Simulation summary

Rb₄STe (R3̄m) | PBEsol | cell volume (hexagonal axes): 786.6 Å³ | number of formula units Z: 3
CsMgF₃ (caesium magnesium fluoride) (Pm3̄m) | PBE | cell volume (Z = 1): 76.62 Å³
orthorhombic Ti₃Sn | r²SCAN | cell volume (16 atoms): 288.2 Å³
CdSnO₂ (P4/nmm) | LDA | cell volume (Z = 2): 152.5 Å³ | volume per atom: 19.07 Å³
CsTaF₆ (cesium hexafluorotantalate(V)) (Fm3̄m) | r²SCAN | cell volume (Z = 4): 955.8 Å³
PbHfO₃ (lead hafnium oxide) (R3c) | r²SCAN | cell volume (hexagonal axes, 30 atoms): 427.5 Å³
Be₃AlN₃ (P6₃/mmc) | r²SCAN | cell volume (14 atoms): 100.8 Å³
Mg2Hg6SeSTe6 (R3m) | PET-OMat-S (machine-learned potential) | cell volume (hexagonal axes, 48 atoms): 1631 Å³
Ba₃SbBO₃ (P6₃/mmc) | r²SCAN | cell volume (Z = 2): 397.0 Å³
MgSn₃Se₃Te (Pmm2) | MACE-MPA-0 (machine-learned potential) | cell volume (Z = 1): 220.4 Å³
TlBiS₂ (thallium bismuth disulfide) (R3̄m) | LDA | cell volume (hexagonal axes, Z = 3): 302.9 Å³
SnGe4C (C2) | optB88-vdW | cell volume (24 atoms): 526.1 Å³
PbInI₃ (R3̄) | r2SCAN+rVV10 | cell volume (hexagonal axes, 30 atoms): 1340 Å³ | volume per atom: 44.65 Å³
MgCd₂Se₃ (Immm) | PET-OMAD-S (machine-learned potential) | cell volume: 260.7 Å³ | number of formula units Z: 2
GaAl3Sb4 (R3m) | PBE | cell volume (hexagonal axes): 724.8 Å³ | number of formula units Z: 3
Sr6Ru2ZnO12 (C2/m) | PET-OMat-S+D3(BJ) (machine-learned potential) | cell volume (Z = 2): 586.9 Å³
BaSr₂Tl₃Sn₃H₃ (R3) | MACE-MPA-0 (machine-learned potential) | cell volume (hexagonal axes): 935.2 Å³ | number of atoms in the cell: 36
In₃Ag₅O₄ (C2/m) | r²SCAN | cell volume: 460.2 Å³ | number of formula units Z: 2 | volume per atom: 19.18 Å³
Cu6MgGe (P4/mmm) | HSE06 (remark: doubtful: it relaxed to a cell whose proportions differ from the given one's by over 8%) | cell volume (Z = 1): 104.9 Å³
Hf₃Ir₂PdGaAl₂ (Amm2) | PBEsol | cell volume (Z = 2): 301.9 Å³
Al₂O₃ (aluminium oxide) (P2₁/c) | r²SCAN | cell volume (Z = 4): 190.8 Å³
AuNCO (Cmcm) | LDA (remark: doubtful: it relaxed to a cell whose proportions differ from the given one's by over 8%) | cell volume: 222.7 Å³ | number of atoms in the cell: 16
ordered MgSn₀.₇₅Si₀.₂₅As₂ (P3m1) | PET-OMat-S (machine-learned potential) | cell volume: 442.9 Å³ | number of atoms in the cell: 16 | volume per atom: 27.68 Å³
Ta5Ge (Cm) | r²SCAN | cell volume (60 atoms): 1054 Å³
FeV₃O₈ (P1̄) | r2SCAN+U | cell volume: 276.2 Å³ | number of formula units Z: 2
FeV₃O₉ (Pnma) | r2SCAN+U | cell volume: 1029 Å³ | number of formula units Z: 4
Pt3In (R-3m) | LDA | cell volume (hexagonal axes, Z = 3): 188.2 Å³
Na₂SrSiS₄ (P4̄2₁m) | PET-MAD-S 1.6 (machine-learned potential) | cell volume: 438.6 Å³ | number of atoms in the cell: 16
LaRu₃B₂ (P6/mmm) | r²SCAN | cell volume: 81.42 Å³ | number of formula units Z: 1 | volume per atom: 13.57 Å³
FrRbTiCl₆ (F4̄3m) | HSE06 | cell volume (Z = 4): 1143 Å³ | volume per atom: 31.76 Å³
AlB3P3As (Pm) | optB88-vdW | cell volume (8 atoms): 116.2 Å³ | volume per atom: 14.52 Å³
Pd₃Al (R3̄m) | TM | cell volume (hexagonal axes, Z = 3): 172.2 Å³